First-principles data

formula & symmetry & functional & remark & net magnetization [μB per atom] \\
\hline
CrNiBiO5 & P-1 & r²SCAN+U & - & 0.1 \\
MnZn2O3 & P-3m1 & DFT-r2SCAN & - & 0.8 \\
Y4CS & P2/m & DFT-r2SCAN & - & 0.0 \\
UTiSe4 & P2/m & r²SCAN+rVV10 & - & 0.3 \\
Fe5Co3Ca2Sr6O24 & P2 & r²SCAN+U & - & 0.7 \\
NpS & Pm-3m & PBEsol+SOC & - & 2.0 \\
Tl2NiSnTe4 & I-42m & DFT-r2SCAN & - & 0.0 \\
SrInO2(NO2) & P21/m & DFT-r2SCAN & - & 0.0 \\
Zr32CoTe31 & Cm & DFT-r2SCAN & the magnetic order is undecided & 0.0 \\
HgCd4S5 & I-4 & HSE06+D3 & - & 0.0 \\
Ir3Ho2Dy2 & I213 & DFT-r2SCAN & 4f moments left out & 0.0 \\
Na3Eu3Bi2Sb & P-62m & r²SCAN+rVV10 & - & 0.0 \\
CuFr4Si2O7 & P-1 & DFT-r2SCAN & - & 0.0 \\
TlHfO(AsO4) & Pna21 & DFT-r2SCAN & - & 0.0 \\
C22H16CoN14S2 & P-1 & r²SCAN+rVV10 & - & 0.1 \\
Bi3Sn2Sc & Cm & r²SCAN+rVV10 & - & 0.0 \\
Ni7CoFe4 & P-1 & DFT-r2SCAN & - & 1.5 \\
NpY2Na2Se6 & C2/m & r²SCAN+rVV10 & - & 0.0 \\
Zn5Pd6Fe & C2/m & BEEF-vdW & - & 0.3 \\
stannite SnCoCu2S4 & - & BEEF-vdW & in its own antiferromagnetic order & 0.0 \\
Cs2RbAmF6 & R-3m & DFT-r2SCAN & - & 0.6 \\
BiSr4O7 & P21 & DFT-r2SCAN & - & 0.1 \\
VHgF6 & R-3 & DFT-PBEsol & - & 0.1 \\
PuRb2CsBr6 & P21/c & r²SCAN+U & - & 0.5 \\